Q: What does r2SCAN give for orthorhombic Mg2CrPd5 in Pbam?
A: The energy above hull is 31 meV/atom, the cohesive energy is 3.87 eV/atom, the states at Fermi level is 0.55 per eV per atom, the unenhanced Sommerfeld coefficient is 10.32 mJ/(mol K²) and the density is 8.63 g/cm³.

Q: What does r2SCAN give for orthorhombic MgZr2Rh3 in Cmmm?
A: The energy above hull is 44 meV/atom, the cohesive energy is 5.71 eV/atom, the states at Fermi level is 0.50 per eV per atom, the unenhanced Sommerfeld coefficient is 7.08 mJ/(mol K²) and the density is 8.49 g/cm³.

Task: estimate the r2SCAN result for V2W in Fd-3m.
Answer: energy above hull 8 meV/atom, cohesive energy 5.82 eV/atom, states at Fermi level 0.48 per eV per atom, unenhanced Sommerfeld coefficient 3.42 mJ/(mol K²), density 11.25 g/cm³ and formation energy with spin-orbit coupling -0.043 eV/atom

Q: What does r2SCAN give for tetragonal ZnIn2Ga9 in P4/mmm?
A: The energy above hull is 119 meV/atom, the cohesive energy is 2.54 eV/atom, the states at Fermi level is 0.39 per eV per atom, the unenhanced Sommerfeld coefficient is 11.2 mJ/(mol K²) and the density is 6.56 g/cm³.

Q: What does r2SCAN give for monoclinic Hf4V2C3S3 in C2/c?
A: The energy above hull is 80 meV/atom, the cohesive energy is 6.78 eV/atom, the states at Fermi level is 0.27 per eV per atom, the unenhanced Sommerfeld coefficient is 7.7 mJ/(mol K²), the density is 9.43 g/cm³ and the formation energy with spin-orbit coupling is -1.237 eV/atom.

Task: estimate the r2SCAN result for orthorhombic Cu2BS3 in Cmc21.
Answer: energy above hull 18 meV/atom, cohesive energy 4.21 eV/atom, states at Fermi level 0.66 per eV per atom, unenhanced Sommerfeld coefficient 9.36 mJ/(mol K²) and density 4.26 g/cm³

Q: What does r2SCAN give for orthorhombic Y2Ir2Cu in Immm?
A: The energy above hull is 0.0 meV/atom, the cohesive energy is 5.99 eV/atom, the states at Fermi level is 0.56 per eV per atom, the unenhanced Sommerfeld coefficient is 6.55 mJ/(mol K²), the density is 10.66 g/cm³ and the formation energy with spin-orbit coupling is -0.704 eV/atom.

Task: estimate the r2SCAN result for rhombohedral YNi8In3 in R3m.
Answer: energy above hull 66 meV/atom, cohesive energy 4.24 eV/atom, states at Fermi level 0.79 per eV per atom, unenhanced Sommerfeld coefficient 22.3 mJ/(mol K²) and density 8.96 g/cm³

Q: What does r2SCAN give for PdPtSn in P21/m?
A: The energy above hull is 41 meV/atom, the cohesive energy is 4.83 eV/atom, the states at Fermi level is 0.27 per eV per atom, the unenhanced Sommerfeld coefficient is 1.89 mJ/(mol K²), the density is 13.28 g/cm³ and the formation energy with spin-orbit coupling is -0.455 eV/atom.

Q: What does r2SCAN+rVV10 give for orthorhombic Ba2CuZrS5 in Cmc21?
A: The energy above hull is 67 meV/atom, the cohesive energy is 5.09 eV/atom, the states at Fermi level is 0.40 per eV per atom, the unenhanced Sommerfeld coefficient is 8.46 mJ/(mol K²) and the density is 4.48 g/cm³.

Q: What does r2SCAN give for rhombohedral Ba5Al9 in R-3m?
A: The energy above hull is 21 meV/atom, the cohesive energy is 3.31 eV/atom, the states at Fermi level is 0.35 per eV per atom, the unenhanced Sommerfeld coefficient is 11.5 mJ/(mol K²) and the density is 3.94 g/cm³.

Task: estimate the r2SCAN result for orthorhombic BiCu3Se4 in Pmn21.
Answer: energy above hull 47 meV/atom, cohesive energy 3.23 eV/atom, states at Fermi level 0.76 per eV per atom, unenhanced Sommerfeld coefficient 14.32 mJ/(mol K²), density 6.37 g/cm³ and formation energy with spin-orbit coupling -0.202 eV/atom

Q: What does r2SCAN give for tetragonal SrNi2AsP in I4mm?
A: The energy above hull is 62 meV/atom, the cohesive energy is 4.27 eV/atom, the states at Fermi level is 0.61 per eV per atom, the unenhanced Sommerfeld coefficient is 7.20 mJ/(mol K²) and the density is 5.89 g/cm³.

Q: What does r2SCAN give for monoclinic SrCr5Se8 in Cm?
A: The energy above hull is 46 meV/atom, the cohesive energy is 3.82 eV/atom, the states at Fermi level is 0.29 per eV per atom, the unenhanced Sommerfeld coefficient is 9.7 mJ/(mol K²) and the density is 5.35 g/cm³.

Task: estimate the r2SCAN result for tetragonal La5Ni2Ag in I4/mcm.
Answer: energy above hull 27 meV/atom, cohesive energy 4.18 eV/atom, states at Fermi level 0.93 per eV per atom, unenhanced Sommerfeld coefficient 17.60 mJ/(mol K²) and density 6.94 g/cm³

Task: estimate the r2SCAN result for tetragonal Cu3Ag5 in P4mm.
Answer: energy above hull 71 meV/atom, cohesive energy 3.18 eV/atom, states at Fermi level 0.27 per eV per atom, unenhanced Sommerfeld coefficient 5.12 mJ/(mol K²) and density 10.03 g/cm³

Q: What does r2SCAN give for hexagonal LiHg3 in P63/mmc?
A: The energy above hull is 7 meV/atom, the cohesive energy is 0.95 eV/atom, the states at Fermi level is 0.27 per eV per atom, the unenhanced Sommerfeld coefficient is 2.56 mJ/(mol K²), the density is 11.76 g/cm³ and the formation energy with spin-orbit coupling is -0.227 eV/atom.
As measured, LiHg3 (P63/mmc) has a formation enthalpy of -113 kJ/mol, or -0.2928 eV/atom.

Task: estimate the r2SCAN+rVV10 result for monoclinic Sr3Ce2ThBi6 in C2/m.
Answer: energy above hull 45 meV/atom, cohesive energy 4.03 eV/atom, states at Fermi level 0.27 per eV per atom, unenhanced Sommerfeld coefficient 7.7 mJ/(mol K²), density 7.73 g/cm³ and formation energy with spin-orbit coupling -1.032 eV/atom

Task: estimate the r2SCAN result for orthorhombic FeNi14Al in Amm2.
Answer: energy above hull 66 meV/atom, cohesive energy 4.66 eV/atom, states at Fermi level 1.05 per eV per atom, unenhanced Sommerfeld coefficient 39.7 mJ/(mol K²) and density 8.74 g/cm³

Q: What does r2SCAN give for monoclinic SrZn2Sn2 in C2/m?
A: The energy above hull is 7 meV/atom, the cohesive energy is 2.65 eV/atom, the states at Fermi level is 0.08 per eV per atom, the unenhanced Sommerfeld coefficient is 0.90 mJ/(mol K²), the density is 6.17 g/cm³ and the formation energy with spin-orbit coupling is -0.394 eV/atom.

Task: estimate the r2SCAN result for cubic CuGaAl in F-43m.
Answer: energy above hull 0.0 meV/atom, cohesive energy 3.61 eV/atom, states at Fermi level 0.25 per eV per atom, unenhanced Sommerfeld coefficient 1.80 mJ/(mol K²) and density 5.69 g/cm³

Q: What does r2SCAN give for Ti5CoRh4 in P4/mmm?
A: The energy above hull is 16 meV/atom, the cohesive energy is 5.71 eV/atom, the states at Fermi level is 0.76 per eV per atom, the unenhanced Sommerfeld coefficient is 17.8 mJ/(mol K²) and the density is 8.14 g/cm³.

Q: What does r2SCAN give for orthorhombic La3Pd2Zn2Si4 in Immm?
A: The energy above hull is 38 meV/atom, the cohesive energy is 4.60 eV/atom, the states at Fermi level is 0.54 per eV per atom, the unenhanced Sommerfeld coefficient is 13.9 mJ/(mol K²) and the density is 6.42 g/cm³.

Q: What does r2SCAN+rVV10 give for Na5NpSe6 in C2/m?
A: The energy above hull is 105 meV/atom, the cohesive energy is 3.39 eV/atom, the states at Fermi level is 0.68 per eV per atom, the unenhanced Sommerfeld coefficient is 19.3 mJ/(mol K²), the density is 4.56 g/cm³ and the formation energy with spin-orbit coupling is -1.177 eV/atom.